Computed values

- Re$_{3}$Si (space group No. 167): PBEsol unit cell volume (hexagonal axes, 24 atoms) 350.4 Å³
- La$_{2}$Te (space group No. 62): r2SCAN unit cell volume (36 atoms) 1296 Å³
- Mg$_{4}$Co$_{7}$Sb$_{6}$ (space group No. 229): r2SCAN unit cell volume 559.0 Å³, number of atoms in the cell 34
- hcp metallic lead: PET-MAD-S 1.6 (machine-learned potential) unit cell volume (2 atoms) 62.61 Å³